crystal; symmetry; system; method; transition level above valence band (+1/-1) [eV]; transition level below conduction band (+1/-1) [eV]
HgP2; Pna2_1, orthorhombic; O dopant on a P site (O_P), site 4a: 0.01 0.73 0.15; r²SCAN with HSE06 band edges; 1.07; 0.85